r2SCAN with HSE06 band edges predicts that iron incorporated on the germanium sublattice (Fe(Ge)) in cadmium germanium nitride (space group Pna2_1, no. 33) (in equilibrium with the host's decomposition products) (remark: further charges may be stable) has a charge-state +3 formation energy (E_F at the VB maximum) of 0.04 eV, a charge-state +2 formation energy (E_F at the VB maximum) of -0.18 eV, a charge-state +1 formation energy (E_F at the VB maximum) of 0.67 eV, a charge-state 0 formation energy (E_F at the VB maximum) of 1.94 eV and a charge-state -1 formation energy (E_F at the VB maximum) of 3.60 eV. RPA+ on r2SCAN's orbitals gives interstitial iron diffusion in orthorhombic disilicon dinitride oxide (charge state +2, unpaired electrons: 4) (remark: this method missed its lab check) a migration barrier along [0 0 1] of 0.74 eV.